First-principles data

V2AlC MAX phase in P63/mmc | r2SCAN meta-GGA | dν/dP of the highest-wavenumber mode 3.7 cm-1/GPa | mode gamma of the highest-energy phonon 0.98 | minimum of −∂ln ω_i/∂ln V over modes with ω_i ≥ 50 cm-1 0.98 | volumetric elastic modulus 187 GPa; vs experiment: bulk modulus 152 GPa (sound velocities)
C11b Ti₂Pd | r2SCAN meta-GGA | dν/dP of the highest-wavenumber mode 3.1 cm-1/GPa | mode gamma of the highest-energy phonon 1.46 | minimum of −∂ln ω_i/∂ln V over modes with ω_i ≥ 50 cm-1 1.39 | volumetric elastic modulus 151 GPa
Cu1 Ge1 S7 Y3 in #173 | r2SCAN meta-GGA | dν/dP of the highest-wavenumber mode 9.7 cm-1/GPa | mode gamma of the highest-energy phonon 1.42 | minimum of −∂ln ω_i/∂ln V over modes with ω_i ≥ 50 cm-1 -0.35 | volumetric elastic modulus 63 GPa
La3Ga5SnO14 in P321 | r2SCAN meta-GGA | dν/dP of the highest-wavenumber mode 4.6 cm-1/GPa | mode gamma of the highest-energy phonon 0.82 | minimum of −∂ln ω_i/∂ln V over modes with ω_i ≥ 50 cm-1 -1.15 | volumetric elastic modulus 137 GPa
silver fluoride in #221 | r2SCAN meta-GGA | dν/dP of the highest-wavenumber mode 7.1 cm-1/GPa | mode gamma of the highest-energy phonon 4.40 | minimum of −∂ln ω_i/∂ln V over modes with ω_i ≥ 50 cm-1 4.4 | volumetric elastic modulus 94 GPa; vs experiment: bulk modulus 110 GPa (8-coordinate, high-pressure phase)
Ge4 Se1 Te3 in #160 | r2SCAN+rVV10 | dν/dP of the highest-wavenumber mode -3.1 cm-1/GPa | mode gamma of the highest-energy phonon -0.61 | minimum of −∂ln ω_i/∂ln V over modes with ω_i ≥ 50 cm-1 -1.5 | volumetric elastic modulus 35 GPa